Calculated properties

Ti3SnSe8 (P-3m1) by LDA → volume of the conventional unit cell (12 atoms) 259.4 Å³